First-principles data

rhombohedral Ba₂OsBiO₆ [R3̄] by HSE (remark: not the ground state) -> largest spin moment on one atom 1.695 μB
tetragonal LuYRu₂Si₂ [P4mm] by optB86b-vdW -> density of states within about 0.2 eV of the Fermi level 0.624 states/eV per atom
Y2TiInN [P4/mmm] by r²SCAN -> unscreened plasma energy of free electrons 1.93 eV, least unscreened plasma energy over polarisations 1.75 eV, lowest plasmon 13.78 eV, sunlight absorbed by an opaque piece 52 %, daylight through a 10 nm film 28 %, width of hyperbolic range 0.00 eV
Pt₃Ga/SiGe(110) contact by r²SCAN -> interface energy -0.80 J/m²
cubic Ti₂VW [F4̄3m] by r²SCAN -> states at Fermi level with spin-orbit coupling 1.21 per eV per atom, cohesive energy with spin-orbit coupling 5.34 eV/atom
tetragonal ZnCrIrO₆ [P4₂nm] by r²SCAN -> cohesive energy with spin-orbit coupling 4.53 eV/atom
monoclinic Dy₂Fe₂Si₂C [C2/m] by r²SCAN -> volume 15.6 Å³/atom
tetragonal Ba₂CoAgC [P4/mmm], 1.5 GPa by vdW-DF2 -> lowest optical phonon at the zone centre (negative if imaginary) 40.06 cm⁻¹
V2O5 [C2/m], (001) surface, ending in O over V by r²SCAN -> cleavage energy 15.7 meV/Å², tensile surface stress averaged over directions 0.5 N/m
Ba2CuGa7 [P4mm] by r²SCAN -> bulk modulus 56 GPa
CaAl2C2 [P-3m1], holes by HSE06 + SOC -> Seebeck coefficient at 900 K (doping 1e+18 per cm³) 748 μV/K, Seebeck coefficient at 900 K (doping 1e+19 per cm³) 550 μV/K, Seebeck coefficient at 900 K (doping 1e+20 per cm³) 354 μV/K, Seebeck coefficient at 900 K (doping 1e+21 per cm³) 171 μV/K
monoclinic Hf₂AgGa₃ [Cm] by r²SCAN -> field gradient Vzz (Ag) 5.10 ×10²¹ V/m², field gradient's asymmetry (Ag) 0.64